DFT results

Ba4SrTe5 (R-3m)
functional: r²SCAN+rVV10
distance to the next valence band: 0.00 eV

ZrPtCu4 (F-43m)
functional: r2SCAN meta-GGA
electrons per atom (filled shells, Zr 4d): 3.3
band centre from the Fermi level (filled shells, Zr 4d): -2.79 eV
electrons per atom (filled shells, Pt 5d): 9.1
band centre from the Fermi level (filled shells, Pt 5d): -3.37 eV
electrons per atom (filled shells, Cu 3d): 9.7
band centre from the Fermi level (filled shells, Cu 3d): -3.20 eV

Nb12Sn3Bi (Pmmm)
functional: r2SCAN meta-GGA
interband ε2 (3 eV): 21
interband ε2 (5 eV): 8.9

CsAuSe (Cmcm)
functional: r²SCAN+rVV10
electron density of states mass: 0.70 m_e
effective density of conduction states at 300 K: 1.5e+19 per cm³
distance to the next conduction band: 0.17 eV
hole mass: 0.95 m_e
hole density of states mass: 1.1 m_e
effective density of valence states at 300 K: 2.9e+19 per cm³

BaLuIO6 (P312)
functional: HSE06 hybrid DFT
calculated least direct gap: 4.18 eV
calculated band gap with spin-orbit coupling: 4.16 eV
calculated least direct gap with spin-orbit coupling: 4.16 eV

MgAlCrS4 (Imma), at 600 K
functional: r2SCAN meta-GGA
frequency below which heat is carried (50%): 68 cm-1
frequency below which heat is carried (90%): 201 cm-1

ScSbS3 (P2_1/m), p-type carriers
functional: r²SCAN + SOC
remark: The undoped crystal's own electrons and holes change the coefficient by 10 μV/K or more up to 10¹⁸ per cm³ at 900 K, and the second set's often at heavier doping and lower temperature too. Those values hang on the gap, and on giving electrons and holes the same relaxation time. r2SCAN usually makes a gap too narrow. HSE06 gives these bands a gap of 1.31 eV
Seebeck coefficient at 600 K (doping 1e+18 per cm³): 534 μV/K
Seebeck coefficient at 600 K (doping 1e+19 per cm³): 337 μV/K
Seebeck coefficient at 600 K (doping 1e+20 per cm³): 154 μV/K
Seebeck coefficient at 600 K (doping 1e+21 per cm³): 39 μV/K

Rb2SnTe5 (I4/mcm)
functional: r²SCAN+rVV10
shear modulus: 12 GPa
Young's modulus: 30 GPa

CsLiTeBr6 (P312)
functional: r²SCAN+rVV10
volume: 38 Å³/atom

Cs2PdC2 (P-3m1)
functional: r2SCAN meta-GGA
mean Bader basin volume (Cs): 39.7 Å³
mean Bader basin volume (Pd): 31.6 Å³
mean Bader basin volume (C): 17.3 Å³

CsTl4Br5 (Immm)
functional: r²SCAN+rVV10
electrons per atom (filled shells, Cs 5p): 6.0
band centre from the valence band top (filled shells, Cs 5p): -7.37 eV
electrons per atom (filled shells, Tl 6s): 2.0
band centre from the valence band top (filled shells, Tl 6s): -3.79 eV
electrons per atom (filled shells, Tl 6p): 0.8
electrons per atom (filled shells, Br 4p): 5.4

Cr3Co3B4 (Amm2)
functional: r²SCAN + SOC
spin magnetisation: 0.36 T

SrCuSbOSe2 (P2_1/m), vanadium incorporated on the copper sublattice
functional: HSE06 hybrid DFT
remark: further charges may be stable
transition level above valence band (-2/-4): 1.76 eV
transition level below conduction band (-2/-4): 0.10 eV

chalcopyrite CdGeP2, antisite phosphorus on the cadmium sublattice
functional: HSE06 hybrid DFT
transition level above valence band (+2/+1): 0.18 eV
transition level below conduction band (+2/+1): 1.49 eV
transition level above valence band (+1/0): 0.95 eV
transition level below conduction band (+1/0): 0.72 eV
transition level above valence band (0/-1): 1.14 eV
transition level below conduction band (0/-1): 0.53 eV

Ca(IO3)2·H2O (P21/c)
functional: r2SCAN meta-GGA
calculated least direct gap with spin-orbit coupling: 4.14 eV

K2SrV4O12 (P4/nbm)
functional: r2SCAN meta-GGA
mean Bader basin volume (K): 19.7 Å³
mean Bader basin volume (Sr): 16.8 Å³
mean Bader basin volume (V): 7.8 Å³
mean Bader basin volume (O): 17.9 Å³

CuMn2F9 (P-3m1)
functional: r²SCAN+U
log moment slope with log volume: 0.20
hydrostatic bulk modulus: 111 GPa

TaMo3Ge7Si (Pm), neutral antisite molybdenum on the germanium sublattice (next to 4 Ge, 3 Mo and 1 Ta), 24-atom simulation cell
functional: HSE06 hybrid DFT
density of states within about 0.4 eV of the Fermi level: 0.184 states/eV per atom

UPt2Sn(11-20) surface (P6_3/mmc), 10.3 Å thick layer
functional: DFT (PBEsol)
density of states within about 0.2 eV of the Fermi level: 1.737 states/eV per atom
spin polarisation near the Fermi level: 50.92 %
largest spin moment on one atom: 1.963 μB

rutile SnO2, silver hopping between interstitial positions, doubly positive, unpaired electrons: 1
functional: r2SCAN meta-GGA
migration barrier (along [0 0 1]): 0.37 eV
upper bound on the migration barrier (in all three dimensions): 1.50 eV

TiGeTe6 (C2/m)
functional: r²SCAN+rVV10
energy of formation: -0.3 eV/atom

Ba2Pd6SnP (R-3m)
functional: r2SCAN meta-GGA
colour CIELAB (L*): 75
colour CIELAB (a*): 0.00
colour CIELAB (b*): 1
colour CIELAB (C*): 1

Li4NiAl4Si4 (P-43m)
functional: r2SCAN meta-GGA
depth of absorption at 30.4 nm by TDDFT: 160.5 nm
depth of absorption at 58.4 nm by TDDFT: 76.8 nm
reflectance at 30.4 nm by TDDFT: 0.10 %
reflectance at 58.4 nm by TDDFT: 3.1 %
depth of absorption at 30.4 nm over that at 58.4 nm: 2.1

CuMg2V2O8 (P21/c)
functional: r²SCAN+U
density: 3.95 g/cm³
energy above competing phases: 3 meV/atom

Ni2PtSe4 (P-1)
functional: r2SCAN meta-GGA
field gradient Vzz (Ni): -7.31 ×10²¹ V/m²
field gradient's asymmetry (Ni): 0.29
quadrupole coupling size (Ni): 28.6 MHz
highest NQR line (Ni): 14.5 MHz

half-Heusler TmNiSb
functional: HSE06 hybrid DFT
undoped Seebeck coefficient (300 K): 226 μV/K
undoped Seebeck coefficient (600 K): 98 μV/K
undoped Seebeck coefficient (900 K): 55 μV/K

La7Pd17P12 (C2/m)
functional: r2SCAN meta-GGA
states at the Fermi level per eV per atom of its element (La 5d): 0.49
states at the Fermi level per eV per atom of its element (La 4f): 0.073
states at the Fermi level per eV per atom of its element (Pd 4d): 0.37
states at the Fermi level per eV per atom of its element (P 3p): 0.44

Fr2RbGdCl6 (Fm-3m)
functional: r²SCAN+rVV10
sizes of spin moments (with spin-orbit coupling, Gd): 6.91 μB
net spin moment (with spin-orbit coupling): 6.97 μB per formula unit

Mg2GeO4 (Pnma), interstitial oxygen, in the growth environment that most promotes this defect
functional: r²SCAN with HSE06 band edges
formation energy with Fermi level in mid gap: 2.87 eV

AgVICl6 (P1)
functional: r²SCAN+rVV10
electron mass (at 18° from [11−1]): 7.0 m_e
electron mass (at 22° from [1−11]): 10 m_e

Cu2HgGeSeS3 (Cm), nickel incorporated on the copper sublattice, in the growth environment that most promotes this defect
functional: r²SCAN with HSE06 band edges
formation energy with Fermi level at valence band top (charge +1): 0.03 eV
formation energy with Fermi level at valence band top (charge 0): 0.70 eV
formation energy with Fermi level at valence band top (charge -1): 2.02 eV

CsHg3F9 (P6/mmm)
functional: HSE06 hybrid DFT
calculated band gap: 0.0 eV